DFT results

Pd<sub>2</sub>CoCuAs<sub>2</sub> [P-4m2]
functional: r²SCAN
unit-cell volume (Z = 1): 86.33 Å³

Au<sub>2</sub>InAlSb<sub>4</sub> [P222]
functional: PET-OMat-S (machine-learned potential)
cell volume: 197.3 Å³
number of formula units Z: 1
volume per atom: 24.66 Å³

NbTa<sub>16</sub>Al<sub>7</sub>O<sub>48</sub> [Cm]
functional: r²SCAN
unit-cell volume (144 atoms): 1558 Å³

AlCaNaAs<sub>2</sub> [Cmc2<sub>1</sub>]
functional: r2SCAN+rVV10
volume of the conventional unit cell: 483.4 Å³
number of atoms in the cell: 20

MnCr<sub>2</sub>V<sub>2</sub> [Cmcm]
functional: r²SCAN
unit cell volume (20 atoms): 258.6 Å³

AgRu<sub>3</sub>Ti<sub>8</sub> [P4/mmm]
functional: r²SCAN
cell volume (12 atoms): 188.3 Å³
volume per atom: 15.69 Å³

zinc-blende cadmium(II) sulfide
functional: PET-OMat-S (machine-learned potential)
cell volume V: 209.1 Å³
number of formula units Z: 4

TiHfMg [Cmcm]
functional: r²SCAN
volume of the conventional unit cell (Z = 4): 247.0 Å³